{"formula": "3C-SiC", "sg": "F-43m", "case": "vacancy of C next to a vacancy of C", "xc": "DFT-r2SCAN", "minimum energy found with respect to the nearest pair for charge 0 and defect–defect distance 4.36 Å [eV]": 1.76}
{"formula": "m-HfO2", "case": "tungsten–barium defect pair (W_Hf–Ba_Hf)", "xc": "DFT-r2SCAN", "minimum energy found with respect to the nearest pair for charge 0 and defect–defect distance 4.54 Å [eV]": 0.84}
{"formula": "θ-Al2O3", "sg": "C2/m", "case": "nitrogen–magnesium defect pair (N_O–Mg_Al)", "xc": "DFT-r2SCAN", "minimum energy found with respect to the nearest pair for charge -2 and defect–defect distance 3.5 Å [eV]": -0.49, "minimum energy found with respect to the nearest pair for charge -2 and defect–defect distance 4.37 Å [eV]": -0.64}
{"formula": "beta-Ga2O3", "case": "calcium–beryllium defect pair (Ca_Ga–Be_Ga)", "xc": "DFT-r2SCAN", "minimum energy found with respect to the nearest pair for charge -2 and defect–defect distance 4.47 Å [eV]": 0.05}
{"formula": "wurtzite ZnO", "sg": "P6_3mc", "case": "vacancy–silicon defect pair (V_Zn–Si_Zn)", "xc": "DFT-r2SCAN", "minimum energy found with respect to the nearest pair for charge 0 and defect–defect distance 4.56 Å [eV]": 0.63}